Y2Ir2Al in C2/c
functional: r2SCAN
net magnetic moment: 0.00 μB per formula unit

Cr$_{2}$Se$_{3}$ in R-3c
functional: r2SCAN+rVV10
total spin moment per formula unit: 6.0 μB

Cs$_{3}$Nb$_{2}$S$_{11}$ in P2$_{1}$/c
functional: r2SCAN+rVV10
net moment per formula unit: 0.00 μB

VAlB in Cmcm
functional: r2SCAN
remark: the magnetic order is undecided
magnetic moment: 0.22 μB per formula unit

CdGa$_{2}$SiSb$_{4}$ in I-42m
functional: r2SCAN+rVV10
magnetic moment per formula unit: 0.00 μB

Mg$_{5}$InRhSn$_{11}$O$_{30}$ in Cm
functional: HSE06
magnetic moment per formula unit: 0.00 μB

CdBrCl in R3m
functional: HSE06+D3
magnetic moment per formula unit: 0.00 μB

Ca$_{3}$Pb in Pm-3m
functional: r2SCAN
total magnetization: 0.00 μB per formula unit